When MoPdNi2Ge2 in P4mm, no. 99 is calculated with hybrid DFT (HSE06), the unit cell volume is 80.49 Å³, the number of formula units Z is 1 and the volume per atom is 13.41 Å³.